DFT (r2SCAN) predicts that the (001) surface of Sr4Mg3Ag (P4/mmm) (ending in Sr over Mg, Sr and Ag) has a work function φ of 2.7 eV.
DFT (r2SCAN) predicts that Heusler SnHfCo2 has an interband ε_2 at 0.5 eV of 7.7, an interband ε_2 at 0.75 eV of 6.4, an interband ε_2 at 1 eV of 6.5, an interband ε_2 at 1.25 eV of 9.1, an interband ε_2 at 1.5 eV of 9.4 and an interband ε_2 at 2 eV of 19.
HSE12s gives the strontium diphosphate (110) surface (C2/m) (slab thickness = 11.4 Å) (remark: doubtful: it includes the strain energy of another functional's geometry) a γ_surf of 0.5 J/m^2.
r2SCAN+rVV10 gives Pm2NdLi3Te6 (C2/m) an energy separation between the two highest valence bands of 0.07 eV.
DFT (r2SCAN) predicts that GaOF (P4_12_12) has a maximum thickness-shear electromechanical coupling coefficient k² of 0.0 %, a maximum e_31,f of a clamped film of 0.05 C/m2 and a maximum energy harvesting figure of merit of 0.03 GPa.
r2SCAN with spin-orbit coupling gives ordered Bi2Te1.5Se1.5 (R3m) a r²SCAN-calculated overall uniaxial share of spin polarisation at the conduction band edge of 50 % and a valence-band-edge valley splitting calculated with r²SCAN of 0.000 meV.
DFT (r2SCAN) predicts that Ru-99 Mossbauer data on RuCo3La2Si4 (P-4m2) has a Ru isomer shift relative to Ru metal of -0.19 mm/s, a Mössbauer quadrupole coupling of ruthenium of 0.16 mm/s, a main component V_zz of the EFG tensor at Ru of 2.10 ×10²¹ V/m² and a η_Q(Ru) of 0.00.
r2SCAN+U gives LaCuFeO6 (P1) an elastic constant C24 of -4.0 GPa, an elastic constant C25 of 0.0 GPa, an elastic constant C26 of -19.2 GPa, an elastic constant C34 of -0.6 GPa, an elastic constant C35 of -22.1 GPa and an elastic constant C36 of -11.7 GPa.
DFT (r2SCAN) predicts that Fe4YB4 (P4_2/n) has a plasma frequency of 1.18 eV, a √⟨v_F²⟩ of 1.24 ×10⁵ m/s, a ρ_0 × λ of 46.9 ×10⁻¹⁶ Ω m², a minimum plasma frequency of 1.12 eV, a maximum Drude plasma frequency of 1.31 eV and a ρ × λ (best axis) of 42.2 ×10⁻¹⁶ Ω m².
DFT (r2SCAN) predicts that NbPtMgO6 (P4_2nm) has an orbital-resolved DOS at E_F for Pt 5d (eV⁻¹ per Pt atom) of 0.77, an orbital-resolved DOS at E_F for Nb 4d (eV⁻¹ per Nb atom) of 0.073 and an orbital-resolved DOS at E_F for O 2p (eV⁻¹ per O atom) of 0.26.
r2SCAN+rVV10 predicts that AgCaSb2 (P4/nmm) has an absorption cross section per unit volume of a small sphere in water from 400 to 700 nm of 30 μm²/μm³ and an absorption cross section per unit volume of a small sphere in water from 700 to 1350 nm of 4.6 μm²/μm³.
DFT (r2SCAN) predicts that Mn2RuAl (F-43m) (remark: metallic, and in good metals electrons carry most of the heat) has a ratio of bulk modulus to shear modulus of 1.87, a longitudinal sound velocity of 5.95 km s⁻¹, a S-wave velocity V_S of 3.33 km s⁻¹, an average elastic wave velocity v_m of 3.70 km s⁻¹, a Debye temperature θ_D of 459 K and a minimal lattice thermal conductivity (k_min) of 1.2 W/(m K).
PBE0 gives the Ca_Ga–Zr_Ga complex in β-gallium(III) oxide a (0/+1) CTL above the VBM of 0.87 eV.
DFT (r2SCAN) predicts that the ZrCaGeO5 (100) surface (P-1) (outermost layer GeO, subsurface O, from the bulk band edges) has a conduction band minimum below the vacuum level of 4.4 eV.
DFT (r2SCAN) predicts that Ru4Al3B2 (P4/mmm) has a highest phonon energy ħω_max of 82 meV.
DFT (r2SCAN) gives Y5Pd4Au (P4/mmm) an interband ε_2 at 3 eV of 4.8 and an interband ε_2 at 5 eV of 10.
DFT-PBEsol gives W2Ta3 (C2/m) a mean density of states in a window of roughly ±0.2 eV centred on E_F of 0.818 states/eV per atom, a Voigt–Reuss–Hill shear modulus of 75.25 GPa, an aggregate Young's modulus Y (VRH) of 205.2 GPa, a ν_H of 0.363, a longitudinal sound velocity v_l (polycrystalline) of 4.400 km s⁻¹ and an aggregate shear-wave velocity V_S of 2.040 km s⁻¹. Measurements on Ta0.6W0.4 (alloy, Im-3m) find a Young's modulus of 290 GPa (polycrystal, powder metallurgy, read from smoothed curve).
hybrid DFT (HSE06) predicts that CsNaSiS3 (P-1) has a calculated min. direct gap of 4.33 eV and a calculated band gap with SOC of 4.21 eV.
DFT (r2SCAN) gives NaP2 (C2/m) (at a temperature of 300 K) an upper cut-off frequency enclosing 50% of the integrated spectral thermal conductivity κ(ω) of 87 cm^-1 and an upper cut-off frequency enclosing 90% of the integrated spectral thermal conductivity κ(ω) of 453 cm^-1.
AM05 predicts that CdSr2O3 (Imm2) (remark: doubtful: it includes the strain energy of another functional's geometry) has a formation energy from the elements of -2.1 eV atom⁻¹.
DFT (r2SCAN) gives AgSnSeF (P4/nmm) a main component V_zz of the EFG tensor at Ag of -1.72 ×10²¹ V/m², a η_Q(Ag) of 0.00, a main component V_zz of the EFG tensor at Sn of 5.51 ×10²¹ V/m², a η_Q(Sn) of 0.00, a main component V_zz of the EFG tensor at Se of 8.35 ×10²¹ V/m² and a η_Q(Se) of 0.00.
DFT (r2SCAN) predicts that PtNi8P2 (Cm) has an optical reflectivity R at 450 nm of 52 %, an optical reflectivity R at 550 nm of 57 %, an optical reflectivity R at 633 nm of 61 % and an optical reflectivity R at 650 nm of 62 %.
DFT (r2SCAN) predicts that SrCuSe2O6 (C2/c) has a ratio of bulk modulus to shear modulus of 2.21, a longitudinal sound velocity of 4.29 km s⁻¹, a S-wave velocity V_S of 2.28 km s⁻¹, an average elastic wave velocity v_m of 2.55 km s⁻¹, a Debye temperature θ_D of 306 K and a minimal lattice thermal conductivity (k_min) of 0.80 W/(m K).
r2SCAN+rVV10 predicts that Nb5S8 (C2/m) has a formation energy from the elements of -1.3 eV atom⁻¹.